DFT results

* tetragonal gold(II) sulfate (I$\bar{4}$): vdW-DF-cx+U cell volume V 158.1 Å³, number of atoms in the cell 12
* monoclinic Co$_{11}$CuO$_{16}$ (P2/m): PBE+U cell volume V (28 atoms) 271.9 Å³, volume per atom 9.710 Å³
* tetragonal LaTa$_2$Ru$_3$ (P4/mmm): PBEsol cell volume V (Z = 1) 104.9 Å³
* CsCl-type uranium arsenide: MACE-MPA-0 (machine-learned potential) cell volume V 42.55 Å³, number of atoms in the cell 2
* Y6SiTe7 (P-1): r2SCAN+rVV10 cell volume V (Z = 1) 452.9 Å³
* orthorhombic CsRb$_2$AgF$_4$ (Imm2): r2SCAN+D3(BJ) cell volume V 342.4 Å³, number of atoms in the cell 16, volume per atom 21.40 Å³
* orthorhombic SrY$_3$In$_2$ (Pmc2$_1$): PET-OMAD-S (machine-learned potential) cell volume V (Z = 2) 348.5 Å³
* rhombohedral Cs$_4$MnF$_6$ (R$\bar{3}$c): r2SCAN+U cell volume V (hexagonal axes) 1507 Å³, number of atoms in the cell 66, volume per atom 22.83 Å³
* tetragonal Pt$_2$PdSn (P4/mmm): HSE03 cell volume V 64.42 Å³, number of atoms in the cell 4, volume per atom 16.11 Å³
* orthorhombic NbRuNiCu (Pmmm): MACE-MPA-0 (machine-learned potential) cell volume V (Z = 1) 54.29 Å³
* tetragonal SrNi$_4$P$_2$ (P4$_2$/mnm): PBEsol cell volume V 184.6 Å³, number of atoms in the cell 14
* rhombohedral HfSiC$_2$ (R3m): PET-OMat-S (machine-learned potential) cell volume V (hexagonal axes) 160.1 Å³, number of atoms in the cell 12